crystal	space group	case	functional	defect emission peak energy [eV]	classical capture barrier [eV]
Li5TaO5	C2/m	C on O's site	r2SCAN, against HSE06's band edges	1.68	0.60